Simulation summary

We ran r²SCAN on CoPt2Al4 in R-3m and found that its total DOS at the Fermi energy calculated with SOC is 0.19 per eV per atom and its cohesive energy including spin-orbit coupling is 5.10 eV atom⁻¹.
When ThMgSn in I4/mmm is calculated with r²SCAN, the total DOS at the Fermi energy calculated with SOC is 0.39 per eV per atom.
We ran r²SCAN on Yb2SnNbO6 in C2/m and found that its total DOS at the Fermi energy calculated with SOC is 1.03 per eV per atom.
When CaScAuSn in F-43m is calculated with r²SCAN, the total DOS at the Fermi energy calculated with SOC is 0.45 per eV per atom.
When BaAuZn2 in Cmcm is calculated with r²SCAN, the total DOS at the Fermi energy calculated with SOC is 0.51 per eV per atom.
When HfMnGe in I4/mmm is calculated with r²SCAN, the total DOS at the Fermi energy calculated with SOC is 0.63 per eV per atom.
When Ag3Sn in I4/mmm is calculated with r²SCAN, the total DOS at the Fermi energy calculated with SOC is 0.30 per eV per atom.
We ran r²SCAN on SrIrN in P42/mmc and found that its total DOS at the Fermi energy calculated with SOC is 0.28 per eV per atom.
When ScHf2InC in P4/mmm is calculated with r²SCAN, the total DOS at the Fermi energy calculated with SOC is 0.44 per eV per atom.
We ran r²SCAN on La3NiPt in P21/m and found that its total DOS at the Fermi energy calculated with SOC is 0.76 per eV per atom and its cohesive energy including spin-orbit coupling is 4.86 eV atom⁻¹.
When MnZr4Te8 in C2/m is calculated with r2SCAN+rVV10, the total DOS at the Fermi energy calculated with SOC is 0.35 per eV per atom.
When Pd8PtTe2 in C2/m is calculated with r²SCAN, the total DOS at the Fermi energy calculated with SOC is 0.58 per eV per atom.
We ran r²SCAN on ZrAu2Zn3 in P6/mmm and found that its total DOS at the Fermi energy calculated with SOC is 0.33 per eV per atom.
We ran r²SCAN on Ca2UHfN4 in P2/m and found that its total DOS at the Fermi energy calculated with SOC is 0.33 per eV per atom.
When BaPt2Sn2 in C2/m is calculated with r²SCAN, the total DOS at the Fermi energy calculated with SOC is 0.35 per eV per atom.
When BiGe2Te4 in Cmcm is calculated with r2SCAN+rVV10, the total DOS at the Fermi energy calculated with SOC is 0.61 per eV per atom.